Simulation summary

BaCaMg [I4mm]
functional: WC
remark: doubtful: it relaxed to a cell whose proportions differ from the given one's by over 8%
lowest optical phonon at the zone centre (negative if imaginary): 102.6 cm⁻¹